First-principles data

Task: estimate the DFT (r2SCAN) result for MgIn₂HfO₆ [R3].
Answer: position of the strongest infrared absorption band 395 cm⁻¹, integrated IR intensity (strongest peak) 1610 km/mol, infrared intensity sum 7802 km/mol and maximum polar-mode LO frequency ω_LO 683 cm⁻¹

Task: estimate the DFT (r2SCAN) result for Ca₃ZnIn [Cmcm].
Answer: E_f -0.3 eV atom⁻¹

Q: What does PET-OMAD-S (machine-learned potential) give for In5Al2AsSb6 [R3m]?
A: The E_f is -0.1 eV atom⁻¹.

Q: What does DFT (r2SCAN) give for Li₂UMo₂O₁₀ [P1̄]?
A: The D_calc is 4.40 g/cm3, the energy above the convex hull of competing phases is -2 meV atom⁻¹ and the E_coh per atom is 5.73 eV atom⁻¹.

Task: estimate the DFT (r2SCAN) result for the K₂FeC₄O₄ (001) surface [Fddd] (no spin).
Answer: surface ionization potential (IP) 4.2 eV

Task: estimate the DFT (r2SCAN) result for La₂RhPt₃As₄ [P4̄m2].
Answer: Pt 5d electron count per atom (filled states) 8.8, normalized first moment of the occupied Pt 5d projected density of states about E_F -4.06 eV, As 4s electron count per atom (filled states) 1.6, normalized first moment of the occupied As 4s projected density of states about E_F -11.82 eV, As 4p electron count per atom (filled states) 3.5 and normalized first moment of the occupied As 4p projected density of states about E_F -4.46 eV

Q: What does DFT-LDA give for 8H-zinc monosulfide [P6₃mc] (-1.2% biaxial strain in the (11-20) plane)?
A: The hole effective mass m_h* harmonically averaged over directions is 0.387 m_e.
In the lab, unstrained ZnS (wurtzite, P63mc) shows a hole mass of 0.6 m_e.

Q: What does DFT (PBEsol) give for PbGaAlSe₄ [P4/nbm]?
A: The minimum optical phonon frequency ω_min at the Γ point (imaginary modes negative) is 23.16 cm⁻¹, the direction-averaged optical dielectric constant is 9.670 and the static refractive index n(0) averaged over directions is 3.110.

Q: What does r2SCAN+rVV10 give for La₂AgAlSe₅ [Cmc2₁]?
A: The average Bader charge of Ag is 0.35 e, the average Bader charge of La is 1.85 e, the average Bader charge of Al is 2.21 e and the average Bader charge of Se is -1.25 e.

Task: estimate the r2SCAN+U result for MgMo₂O₂(PO₄)₂ [P1̄] (at 600 K).
Answer: intragranular κ_lat along the a axis (grain size 100 nm) 2.2 W/(m K), single-grain lattice thermal conductivity κ_l (b axis, 100 nm grain) 3.7 W/(m K) and intragranular κ_lat along the c axis (grain size 100 nm) 2.4 W/(m K)

Q: What does r2SCAN+rVV10 shifted to the HSE06 gap give for Rb₂TiSeS₂ [Cmcm]?
A: The calculated optical absorption onset relative to E_g is 0.02 eV, the energy at which direct absorption first reaches 10 per micrometre is 2.22 eV and the maximum theoretical PV efficiency for a 0.5-micrometer-thick absorber (direct absorption only) is 21.6 %.

Q: What does r2SCAN+rVV10 and r2SCAN give for Ba₂BiAlSe₅ [Cmc2₁] (remark: signs depend on the cell's orientation)?
A: The piezoelectric charge constant (d15) is 7.2 pC/N, the piezoelectric charge constant (d24) is 0.1 pC/N, the piezoelectric charge constant (d31) is 1.0 pC/N, the piezoelectric charge constant (d32) is 10.2 pC/N and the piezoelectric charge constant (d33) is -8.8 pC/N.

Task: estimate the r2SCAN+U result for BaMnMoO6 [P312].
Answer: mean local plus induced spin moment per Mn atom 3 μB

Q: What does SOGGA give for Cu₅Pt₅InPb [Pmmm] (1 + 1 superlattice)?
A: The density of states within about 0.4 eV of the Fermi energy is 0.347 states/eV per atom.

Q: What does QSGW with the vertex give for Ba5Ta4O15 [P-3m1] (on the r2SCAN structure)?
A: The calculated smallest valence-to-conduction band separation at the same k-point is 5.93 eV.

Q: What does r2SCAN+SOC give for BiScO₄ [Cmmm] (remark: The undoped crystal's own electrons and holes change the coefficient by 10 μV/K or more up to 10¹⁹ per cm³ at 900 K, and the second set's often at heavier doping and lower temperature too. Those values, of which some even have their sign reversed, hang on the gap, and on giving electrons and holes the same relaxation time. r2SCAN usually makes a gap too narrow. HSE06 gives these bands a gap of 1.80 eV)?
A: The thermoelectric power of the undoped crystal parallel to the a axis at 600 K is -530 μV/K, the thermoelectric power of the undoped crystal parallel to the a axis at 900 K is -386 μV/K, the undoped b-axis Seebeck coefficient at 600 K is -473 μV/K, the undoped b-axis Seebeck coefficient at 900 K is -317 μV/K, the undoped c-axis Seebeck coefficient at 600 K is -532 μV/K and the undoped c-axis Seebeck coefficient at 900 K is -373 μV/K.